[DFT (r2SCAN)] Sc2AlB6 [Pbam]: product of resistivity and electron mean free path along the least favourable axis = 65.4 ×10⁻¹⁶ Ω m²
[HSE06 + SOC] orthorhombic perovskite lanthanum gallate, electrons: 900 K Seebeck coefficient when doped to 1e+18 carriers per cubic centimeter = -535 μV K⁻¹, 900 K Seebeck coefficient when doped to 1e+19 carriers per cubic centimeter = -339 μV K⁻¹, 900 K Seebeck coefficient when doped to 1e+20 carriers per cubic centimeter = -158 μV K⁻¹
[RPA@r2SCAN] HfPtTe4 [C2/m, #12]: formation energy per atom = -0.56 eV/atom
[r2SCAN+rVV10] ZnGe2Cl6 [C2/c, #15]: energy offset between the first and second valence bands = 0.04 eV